Calculated properties

Formula & Symmetry & Case & Theory & Remark & Result & experimental value \\
\hline
Hf$_{2}$TiS$_{6}$ & #12 & interstitial Hf & DD-RSH-CAM & further charges may be stable & charge-state transition level (+/0) referenced to the VBM 1.52 eV; charge-state transition level (+/0) under the CBM 0.00 eV & - \\
AcHS & #194 & temperature: 300 K & r2SCAN meta-GGA & - & κ$_{lat}$ 8.3 W/(m K); phonon thermal conductivity of the isotopically pure crystal 8.8 W/(m K); phonon thermal conductivity for a grain size of 100 nm 5.2 W/(m K); lattice thermal diffusivity (D$_{lat}$) 5.6 mm²/s; C$_{V}$/V 1.47 MJ/(m³ K); mode-heat-capacity-weighted average anharmonic linewidth as a percentage of frequency 1.2 & - \\
Pd$_{3}$PtCu$_{4}$ & #123 & - & r2SCAN meta-GGA & - & N(E$_{F}$) including spin-orbit coupling 0.58 per eV per atom & - \\
Y4Ru2Zn & R-3m & - & r2SCAN meta-GGA & - & hyperbolic window width 0.00 eV; average imaginary part of the interband relative permittivity (800–2500 nm) 30 & - \\
La$_{2}$HfSe$_{5}$ & #62 & temperature: 600 K & r2SCAN meta-GGA & - & lattice contribution to the thermal conductivity along a within one grain of size 100 nm 0.55 W/(m K); b-axis κ$_{ph}$ within one 100 nm crystallite 0.89 W/(m K); lattice contribution to the thermal conductivity along c within one grain of size 100 nm 0.72 W/(m K) & - \\
Ba$_{3}$CaNi & #221 & - & r2SCAN meta-GGA & - & Ba 5p electron count per atom (filled states) 6.0; band center ε_5p − E$_{F}$ of occupied Ba states -14.21 eV; Ni 3d electron count per atom (filled states) 9.2; band center ε_3d − E$_{F}$ of occupied Ni states -1.39 eV & - \\
Cu3As2 & C2/m & - & r2SCAN+rVV10 & - & crystallographic density D$_{x}$ 7.15 g/cm^3; ΔE vs. competing phases 13 meV/atom; cohesive energy of the solid 3.69 eV atom⁻¹; N(E$_{F}$) 0.24 per eV per atom & - \\
Ba$_{3}$MgTa$_{2}$O$_{9}$ & #164 & - & revTPSS & - & formation energy -3.08 eV atom⁻¹ & - \\
ordered BaTe$_{0.5}$S$_{0.5}$ & #166 & - & r2SCAN+rVV10 & - & minimum Ba–S interatomic distance 3.25 angstrom; minimum Ba–Te interatomic distance 3.46 angstrom & - \\
AlB2 & P6/mmm & - & DFT (PBEsol) & - & formation energy -0.07 eV atom⁻¹ & formation enthalpy = -16 kcal/mol, or -0.231 eV/atom (298 K) \\
Nb$_{2}$MoRu$_{4}$Ag & #123 & - & r2SCAN meta-GGA & - & DOS within ~0.4 eV of E$_{F}$ 0.768 states/eV per atom & - \\
Mg$_{3}$(TeO$_{3}$)$_{2}$Cl$_{2}$ & #12 & - & r2SCAN+rVV10 & - & mean Mg Bader volume 5.3 Å^3; mean Te Bader volume 20.5 Å^3; mean Cl Bader volume 34.4 Å^3; mean O Bader volume 16.0 Å^3 & - \\